Computed values

1. Ba5Sb2OTe (P4/mmm): LAK volume of the unit cell (9 atoms) 361.9 Å³